DFT results

| crystal | space group | method | result |
|---|---|---|---|
| lithium hexafluoroantimonate | P312 | GGA-PBE | volume of the unit cell (8 atoms) 106.9 Å³ |
| Ge3As2Se6 | R-3m | vdW-DF-cx | unit cell volume (hexagonal axes) 730.6 Å³; number of atoms in the cell 33 |
| PdAu2Sb4 | C2/m | r²SCAN | cell volume V (14 atoms) 331.2 Å³ |
| K7Cs2O3I3 | Cmmm | r²SCAN+rVV10 | unit cell volume (30 atoms) 948.0 Å³ |
| SnGe3 | Cmcm | GGA-PBEsol | unit-cell volume 410.9 Å³; number of atoms in the cell 16 |
| FrSb3F10 | Cm | r²SCAN+rVV10 | cell volume V 533.4 Å³; number of formula units Z 2 |
| Zn2STe | R3m | GGA-PBEsol | unit-cell volume (hexagonal axes) 281.1 Å³; number of formula units Z 3 |
| ZrTe2 | P-3m1 | LDA | unit-cell volume (Z = 1) 85.56 Å³; volume per atom 28.52 Å³ |
| ScAl3O6 | Ia-3 | r²SCAN | cell volume V (80 atoms) 763.2 Å³ |
| CuC2H4SI | P-1 | r²SCAN+rVV10 | volume of the conventional unit cell (Z = 2) 248.4 Å³ |
| TaVCrC (tantalum vanadium chromium carbide) | P-3m1 | PET-OMat-S (machine-learned potential) | conventional cell volume 101.4 Å³; number of atoms in the cell 8 |
| Sn2Cd2As3Sb | C2 | r²SCAN | unit cell volume (16 atoms) 479.0 Å³ |
| InCl3 | C2/m | r²SCAN | cell volume 449.1 Å³; number of atoms in the cell 16 |
| silica | C222_1 | BKS (force field) | cell volume 355.5 Å³; number of formula units Z 8 |
| Sc6IrSb2 (scandium iridium antimonide) | P-62m | r²SCAN | conventional cell volume (9 atoms) 201.2 Å³ |
| Cr2ZnGe (chromium zinc germanide) | P2_13 | r²SCAN | cell volume (Z = 4) 233.6 Å³ |
| TaNbZn intermetallic | P4/nmm | r²SCAN | unit cell volume (6 atoms) 101.8 Å³; volume per atom 16.97 Å³ |
| Sr3NiO | Pm-3m | LDA+U | unit cell volume 119.7 Å³; number of formula units Z 1; volume per atom 23.95 Å³ |
| Sr3LaRuZnO8 | Amm2 | MACE-MPA-0+D3(BJ) (machine-learned potential) | cell volume V 390.5 Å³; number of atoms in the cell 28; volume per atom 13.94 Å³ |
| Nb4Pt5 intermetallic | I4/mmm | r²SCAN | unit cell volume 293.5 Å³; number of atoms in the cell 18 |
| ZrSrPI | R3m | GGA-PBEsol | unit cell volume (hexagonal axes, Z = 3) 315.5 Å³ |
| Rb3Al3Si20 (rubidium aluminum silicide) | Pm-3n | LAK | cell volume V (Z = 2) 1153 Å³ |
| ScPdNiGa | F-43m | GGA-PBEsol | unit cell volume (Z = 4) 231.8 Å³; volume per atom 14.49 Å³ |
| D022 niobium trialuminide | - | r²SCAN | unit cell volume (Z = 2) 125.7 Å³ |